First-principles data

Crystal & Symmetry & Theory & Result \\
\hline
Zr2Pt2AlSb & I-42d & HSE06 + spin-orbit coupling & thermopower of the undoped material at 900 K assuming DOS-proportional scattering -496 μV/K \\
Nb2Rh2InSb & I-42d & HSE06 + spin-orbit coupling & thermopower of the undoped material at 600 K assuming DOS-proportional scattering 95 μV/K; thermopower of the undoped material at 900 K assuming DOS-proportional scattering 53 μV/K \\